- CaSnSb2 (space group I4/mcm, tetragonal): r²SCAN+rVV10 volume 28.9 Å³ per atom
- Tl2MnTeO6 (space group P-31c, trigonal): r²SCAN+U+rVV10 shifted to the HSE06 gap refractive index at long wavelengths 2.27, electronic permittivity 5.14, refractive index at 589 nm 2.47, birefringence at long wavelengths 0.078, birefringence at 589 nm 0.124, onset of direct absorption at 1 per μm 2.30 eV
- SrPt4As6 (space group C2/c, monoclinic): r2SCAN r2SCAN gap without the coupling 0.27 eV
- C8H10Br2Cl4N6O2Pd (space group P-1, triclinic): r²SCAN+rVV10 field gradient Vzz (O) -13.6 ×10²¹ V/m², field gradient's asymmetry (O) 0.41, quadrupole coupling size (O) 8.41 MHz, highest NQR line (O) 2.44 MHz, field gradient Vzz (Br) 83.5 ×10²¹ V/m², field gradient's asymmetry (Br) 0.04
- strontium trisulfide (100) surface (space group Aea2, orthorhombic), film 10.1 angstroms in thickness: PBEsol surface energy 0.32 J/m²
- Bi2W2O9 (space group Pbcn, orthorhombic), missing Bi atom (v_Bi): HSE06 (remark: further charges may be stable) transition level above valence band (+2/+1) 0.91 eV, transition level below conduction band (+2/+1) 2.66 eV, transition level above valence band (+1/-3) 1.38 eV, transition level below conduction band (+1/-3) 2.19 eV
- CsCa2BiO5 (space group Immm, orthorhombic): MACE-MPA-0 (machine-learned potential) lowest optical phonon at the zone centre (negative if imaginary) 66.79 cm⁻¹
- VAl4O7 (space group Cmcm), Ti substituting for V, 1 in 4: r2SCAN calculated widest gap near the Fermi level 0.340 eV, calculated gap between filled and empty levels 0.340 eV